DFT results

Br₆HgThTl₂ in R3; r²SCAN+rVV10; cell volume V (hexagonal axes, Z = 3) 1230 Å³